According to r2SCAN+rVV10 with HSE06 band edges, I-42d MgGeP2(001) on F-43m BN(100) has a valence-band edge of MgGeP2 above that of BN of 1.66 eV and a conduction-band edge of MgGeP2 above that of BN of -2.05 eV.
According to r2SCAN+rVV10 with HSE06 band edges, a SrTiO3(110) (Pm-3m)/B6As(01-12) (R-3m) junction has a valence-band edge of SrTiO3 above that of B6As of -1.94 eV and a conduction-band edge of SrTiO3 above that of B6As of -1.99 eV.
According to r2SCAN+rVV10 with HSE06 band edges, P-1 In4Sn3O12(001) on C2/c Y2SiO5(11-1) has a valence-band edge of In4Sn3O12 above that of Y2SiO5 of -0.15 eV and a conduction-band edge of In4Sn3O12 above that of Y2SiO5 of -3.93 eV.
At the r2SCAN+rVV10 with HSE06 band edges level, a ZnIn2Se4(100) (I-4)/Sr3As4(110) (Fdd2) junction shows a valence-band edge of ZnIn2Se4 above that of Sr3As4 of -0.95 eV and a conduction-band edge of ZnIn2Se4 above that of Sr3As4 of -0.27 eV.
According to r2SCAN+rVV10 with HSE06 band edges, a RbHoO2(10-14) (R-3m)/SrIn2O4(101) (Pnma) junction, fit 2 (remark: 4f levels left out) has a valence-band edge of RbHoO2 above that of SrIn2O4 of 0.285 eV and a conduction-band edge of RbHoO2 above that of SrIn2O4 of 1.86 eV.
According to r2SCAN+rVV10 with HSE06 band edges, an AgAlS2(101) (I-42d)/Sr2In2O5(100) (Ima2) junction has a valence-band edge of AgAlS2 above that of Sr2In2O5 of -0.52 eV and a conduction-band edge of AgAlS2 above that of Sr2In2O5 of 0.38 eV.
At the r2SCAN+rVV10 with HSE06 band edges level, F-43m BN(110) on P63/mmc MoSe2(0001) shows a valence-band edge of BN above that of MoSe2 of -2.66 eV and a conduction-band edge of BN above that of MoSe2 of 1.74 eV.
At the r2SCAN+rVV10 with HSE06 band edges level, a NaCl(110) (Fm-3m)/La2Si2O7(011) (P21/c) junction shows a valence-band edge of NaCl above that of La2Si2O7 of -0.856 eV and a conduction-band edge of NaCl above that of La2Si2O7 of -1.12 eV.
At the r2SCAN+rVV10 with HSE06 band edges level, a KYS2(10-14) (R-3m)/MgCl2(0001) (P-3m1) junction shows a valence-band edge of KYS2 above that of MgCl2 of 3.77 eV and a conduction-band edge of KYS2 above that of MgCl2 of 0.0250 eV.
According to r2SCAN+rVV10 with HSE06 band edges, a La2O3(0001) (P-3m1)/BaS3(101) (P-421m) junction has a valence-band edge of La2O3 above that of BaS3 of -0.762 eV and a conduction-band edge of La2O3 above that of BaS3 of 2.06 eV.
At the r2SCAN+rVV10 with HSE06 band edges level, a SrO(100) (Fm-3m)/KHoS2(10-11) (R-3m) junction (remark: 4f levels left out) shows a valence-band edge of SrO above that of KHoS2 of 0.626 eV and a conduction-band edge of SrO above that of KHoS2 of 2.22 eV.
According to r2SCAN+rVV10 with HSE06 band edges, a SrMg2As2(10-11) (P-3m1)/CdS(10-10) (P63mc) junction has a valence-band edge of SrMg2As2 above that of CdS of 1.00 eV and a conduction-band edge of SrMg2As2 above that of CdS of 0.67 eV.
At the r2SCAN+rVV10 with HSE06 band edges level, a PtS(100) (P42/mmc)/HfS2(0001) (P-3m1) junction shows a valence-band edge of PtS above that of HfS2 of 1.14 eV and a conduction-band edge of PtS above that of HfS2 of 0.86 eV.
According to r2SCAN+rVV10 with HSE06 band edges, a Sc2O3(110) (Ia-3)/NaCl(100) (Fm-3m) junction has a valence-band edge of Sc2O3 above that of NaCl of 1.03 eV and a conduction-band edge of Sc2O3 above that of NaCl of 0.03 eV.
According to r2SCAN+rVV10 with HSE06 band edges, a MgO(100) (Fm-3m)/Al4CO4(010) (Cmc21) junction has a valence-band edge of MgO above that of Al4CO4 of 0.53 eV and a conduction-band edge of MgO above that of Al4CO4 of 2.01 eV.
At the r2SCAN+rVV10 with HSE06 band edges level, a CuAlTe2(110) (I-42d)/RbCaF3(110) (Pm-3m) junction shows a valence-band edge of CuAlTe2 above that of RbCaF3 of 5.50 eV and a conduction-band edge of CuAlTe2 above that of RbCaF3 of -1.11 eV.
At the r2SCAN+rVV10 with HSE06 band edges level, a CuAlTe2(110) (I-42d)/CdS(110) (F-43m) junction shows a valence-band edge of CuAlTe2 above that of CdS of 1.48 eV and a conduction-band edge of CuAlTe2 above that of CdS of 1.48 eV.
According to r2SCAN+rVV10 with HSE06 band edges, a CaMg2N2(10-11) (P-3m1)/MgGeAs2(110) (I-42d) junction has a valence-band edge of CaMg2N2 above that of MgGeAs2 of -0.61 eV and a conduction-band edge of CaMg2N2 above that of MgGeAs2 of 1.19 eV.
At the r2SCAN+rVV10 with HSE06 band edges level, a Rh2O3(010) (Pbcn)/Gd2O3(110) (Ia-3) junction (remark: 4f levels left out) shows a valence-band edge of Rh2O3 above that of Gd2O3 of 0.67 eV and a conduction-band edge of Rh2O3 above that of Gd2O3 of -2.16 eV.
At the r2SCAN+rVV10 with HSE06 band edges level, Fddd Sc2Se3(001) on Fm-3m BaS(100) shows a valence-band edge of Sc2Se3 above that of BaS of 0.572 eV and a conduction-band edge of Sc2Se3 above that of BaS of -1.24 eV.
At the r2SCAN+rVV10 with HSE06 band edges level, a SrGeTeO6(11-22) (P312)/Ag5SbS4(110) (Cmc21) junction shows a valence-band edge of SrGeTeO6 above that of Ag5SbS4 of -2.37 eV and a conduction-band edge of SrGeTeO6 above that of Ag5SbS4 of 1.39 eV.
According to r2SCAN+rVV10 with HSE06 band edges, a K2PtCl6(111) (Fm-3m)/MgAl2C2(0001) (P-3m1) junction has a valence-band edge of K2PtCl6 above that of MgAl2C2 of -2.03 eV and a conduction-band edge of K2PtCl6 above that of MgAl2C2 of -1.63 eV.
At the r2SCAN+rVV10 with HSE06 band edges level, a Zr3GeO8(001) (I-42m)/Bi2MgO6(100) (P42/mnm) junction shows a valence-band edge of Zr3GeO8 above that of Bi2MgO6 of 0.22 eV and a conduction-band edge of Zr3GeO8 above that of Bi2MgO6 of 4.87 eV.
According to r2SCAN+rVV10 with HSE06 band edges, an YAlO3(001) (Pnma)/Ca2Si(011) (Pnma) junction, fit 2 has a valence-band edge of YAlO3 above that of Ca2Si of -4.95 eV and a conduction-band edge of YAlO3 above that of Ca2Si of 1.73 eV.
According to r2SCAN+rVV10 with HSE06 band edges, Pbam Pb3O4(100) on Ia-3 Sc2O3(100) has a valence-band edge of Pb3O4 above that of Sc2O3 of 0.759 eV and a conduction-band edge of Pb3O4 above that of Sc2O3 of -3.18 eV.
At the r2SCAN+rVV10 with HSE06 band edges level, a NiBr2(0001) (R-3m)/SrCeN2(10-14) (R-3m) junction shows a valence-band edge of NiBr2 above that of SrCeN2 of -1.77 eV and a conduction-band edge of NiBr2 above that of SrCeN2 of -0.46 eV.
According to r2SCAN+rVV10 with HSE06 band edges, a RbLaS2(10-14) (R-3m)/SrTiO3(100) (Pm-3m) junction has a valence-band edge of RbLaS2 above that of SrTiO3 of 1.44 eV and a conduction-band edge of RbLaS2 above that of SrTiO3 of 1.53 eV.
According to r2SCAN+rVV10 with HSE06 band edges, Immm Sr2PdO3(001) on Fm-3m HfO2(111) has a valence-band edge of Sr2PdO3 above that of HfO2 of 1.81 eV and a conduction-band edge of Sr2PdO3 above that of HfO2 of -1.59 eV.
At the r2SCAN+rVV10 with HSE06 band edges level, a GeSe(100) (Pnma)/BaF2(111) (Fm-3m) junction shows a valence-band edge of GeSe above that of BaF2 of 4.52 eV and a conduction-band edge of GeSe above that of BaF2 of -2.99 eV.
At the r2SCAN+rVV10 with HSE06 band edges level, P-3m1 Hf2N2S(01-11) on P42/mnm TiO2(101), fit 2 shows a valence-band edge of Hf2N2S above that of TiO2 of 1.99 eV and a conduction-band edge of Hf2N2S above that of TiO2 of 0.362 eV.
At the r2SCAN+rVV10 with HSE06 band edges level, a CuGaSe2(103) (I-42d)/BaMg2P2(10-11) (P-3m1) junction shows a valence-band edge of CuGaSe2 above that of BaMg2P2 of -0.87 eV and a conduction-band edge of CuGaSe2 above that of BaMg2P2 of -1.26 eV.
According to r2SCAN+rVV10 with HSE06 band edges, a La2Hf2O7(110) (Fd-3m)/LaTaO4(100) (P21/c) junction, fit 2 has a valence-band edge of La2Hf2O7 above that of LaTaO4 of -0.0672 eV and a conduction-band edge of La2Hf2O7 above that of LaTaO4 of 0.838 eV.